{"formula": "FeNiGe", "sg": "Pnma, No. 62", "xc": "DFT-r2SCAN", "unit cell volume (12 atoms) [Å³]": 148.6}
{"formula": "ZnSiN2", "sg": "P41212, No. 92", "xc": "DFT-r2SCAN", "unit cell volume (16 atoms) [Å³]": 169.8}